PtNiGe (space group Amm2)
functional: DFT (PBE)
unit cell volume (Z = 6): 254.5 Å³

Ag₃Sb (space group Pm3̄n, No. 223)
functional: DFT (PBEsol)
unit cell volume: 152.6 Å³
number of formula units Z: 2

CoNi₃S₄ (space group P4̄3m, No. 215)
functional: r2SCAN meta-GGA
unit cell volume: 131.5 Å³
number of atoms in the cell: 8
volume per atom: 16.44 Å³

Au₂LiNaSe₂ (space group P4mm, No. 99)
functional: DFT-LDA
unit cell volume: 114.2 Å³
number of atoms in the cell: 6

CrCsF₃ (space group P4/mmm, No. 123)
functional: r2SCAN+U
unit cell volume: 80.60 Å³
number of formula units Z: 1

zirconium titanate (ZrTiO₄) (space group P4̄m2, No. 115)
functional: MACE-MPA-0+D3(BJ) (machine-learned potential)
unit cell volume: 64.63 Å³
number of atoms in the cell: 6
volume per atom: 10.77 Å³

cubic FeVSb
functional: r2SCAN meta-GGA
unit cell volume (Z = 4): 190.3 Å³

strontium aluminate (SrAl₂O₄) (space group P2₁, No. 4)
functional: optB88-vdW
unit cell volume: 387.5 Å³
number of formula units Z: 4

MnKTe₂ (space group I4̄m2, No. 119)
functional: r2SCAN meta-GGA
unit cell volume (Z = 2): 269.2 Å³

CaGeS₂O₈ (space group R3̄m, No. 166)
functional: MACE-MPA-0 (machine-learned potential)
unit cell volume (hexagonal axes): 461.2 Å³
number of formula units Z: 3
volume per atom: 12.81 Å³

NbHf₂IrO₈ (space group Cmm2, No. 35)
functional: r2SCAN meta-GGA
unit cell volume (24 atoms): 286.2 Å³

BiKO₂ (space group R3̄m, No. 166)
functional: BLYP
unit cell volume (hexagonal axes, 12 atoms): 224.2 Å³
volume per atom: 18.68 Å³